According to DFT-r2SCAN, HfTaZn₂ [P4/mmm] has a unit-cell volume of 66.64 Å³, a number of formula units Z of 1 and a volume per atom of 16.66 Å³.
According to DFT-PBE, ZrGeO₄ [P4̄2₁m] has a unit-cell volume (Z = 2) of 136.7 Å³ and a volume per atom of 11.39 Å³.
At the DFT-HSE06 level, Sr₂AgTl [P2₁/m] shows a unit-cell volume of 281.8 Å³, a number of atoms in the cell of 8 and a volume per atom of 35.23 Å³.
According to LC-ωPBE, LiZn2AlO4 [I-42m] has a unit-cell volume of 174.0 Å³ and a number of atoms in the cell of 16.
At the DFT-HSE06 level, Cr₂MoRu [R3̄m] shows a unit-cell volume (hexagonal axes) of 155.0 Å³, a number of formula units Z of 3 and a volume per atom of 12.92 Å³.
According to DFT-HSE06, Sc6Ru3Au2 [Immm] has a unit-cell volume (Z = 2) of 405.0 Å³.
According to DFT-PBE, IrF₉ [R3̄] has a unit-cell volume (hexagonal axes, Z = 3) of 889.8 Å³.
At the PET-OMat-S (machine-learned potential) level, PtZn₂Si [P6₃/mmc] shows a unit-cell volume of 124.1 Å³ and a number of atoms in the cell of 8.
At the DFT-r2SCAN level, CaCoGe [Pnma] shows a unit-cell volume (Z = 4) of 220.7 Å³.
At the DFT-r2SCAN level, SrAgZn [P6̄2m] shows a unit-cell volume (Z = 3) of 222.1 Å³.
According to r2SCAN+rVV10, BiPtO4 [P-1] has a unit-cell volume (Z = 7) of 541.4 Å³.
At the DFT-PBEsol level, Y2AlGaO6 [P21/c] shows a unit-cell volume (20 atoms) of 210.7 Å³.
At the DFT-r2SCAN level, AcGaSiH [P3m1] shows a unit-cell volume of 75.88 Å³ and a number of formula units Z of 1.
At the PET-OMAD-S (machine-learned potential) level, CuSiAsS [R3m] shows a unit-cell volume (hexagonal axes, 12 atoms) of 224.7 Å³ and a volume per atom of 18.73 Å³.
At the r2SCAN+rVV10 level, SrSn₃Te₄ [Pm] shows a unit-cell volume of 268.4 Å³ and a number of formula units Z of 1.
According to r2SCAN0, monoclinic double perovskite Sr₂YNbO₆ has a unit-cell volume (Z = 2) of 277.6 Å³.
According to DFT-r2SCAN, DyPaO₄ [P4/mmm] has a unit-cell volume (6 atoms) of 76.92 Å³.
At the r2SCAN+U level, WO [Cccm] shows a unit-cell volume of 115.0 Å³, a number of formula units Z of 4 and a volume per atom of 14.38 Å³.
At the MACE-MPA-0 (machine-learned potential) level, InSe [Pnnm] (remark: doubtful: it relaxed to a cell whose proportions differ from the given one's by over 8%) shows a unit-cell volume (8 atoms) of 230.0 Å³.
At the DFT-PBEsol level, Gd₅In [P4/mmm] shows a unit-cell volume of 175.8 Å³, a number of atoms in the cell of 6 and a volume per atom of 29.30 Å³.
At the DFT-PBEsol level, BaScAgS2Se [Cmcm] shows a unit-cell volume (Z = 4) of 551.2 Å³.
According to r2SCAN+rVV10, SrYAuTe₂Se [Cmcm] has a unit-cell volume of 675.6 Å³, a number of formula units Z of 4 and a volume per atom of 28.15 Å³.
At the DFT-PBEsol level, KB₂TaO₆ [R3̄] shows a unit-cell volume (hexagonal axes) of 377.5 Å³ and a number of formula units Z of 3.
At the MACE-MPA-0 (machine-learned potential) level, Ge3SiO8 [Cmmm] shows a unit-cell volume of 222.6 Å³ and a number of formula units Z of 2.
At the rev-vdW-DF2 level, Sb₂SeTe₂ [R3m] shows a unit-cell volume (hexagonal axes) of 459.3 Å³ and a number of formula units Z of 3.
At the DFT-PBE level, AgCuAl [Imm2] shows a unit-cell volume (6 atoms) of 88.79 Å³ and a volume per atom of 14.80 Å³.
At the DFT-r2SCAN level, MgCdO₂ [Pmmn] shows a unit-cell volume (8 atoms) of 90.46 Å³.
According to rev-vdW-DF2, Os3O6BrCl5 [Fmm2] (remark: doubtful: it relaxed to a cell whose proportions differ from the given one's by over 8%) has a unit-cell volume of 1166 Å³, a number of formula units Z of 4 and a volume per atom of 19.43 Å³.
According to DFT-r2SCAN, B19 TiAu martensite has a unit-cell volume of 67.44 Å³, a number of atoms in the cell of 4 and a volume per atom of 16.86 Å³.
According to DFT-r2SCAN, PdAu6 [R-3m] has a unit-cell volume (hexagonal axes, Z = 3) of 361.8 Å³.
According to PET-OMat-S (machine-learned potential), 14H-SiC has a unit-cell volume of 293.5 Å³ and a number of formula units Z of 14.
At the EAM (force field) level, FeCoNi [P3m1] shows a unit-cell volume of 33.50 Å³ and a number of atoms in the cell of 3.